Crystal	Space group	Method	Result
InCu$_2$Bi	Pmmn	HSEsol	unit cell volume (8 atoms) 155.2 Å³
Rb$_3$Cu$_5$Se$_5$	C222$_1$	r2SCAN+rVV10	unit cell volume (52 atoms) 1531 Å³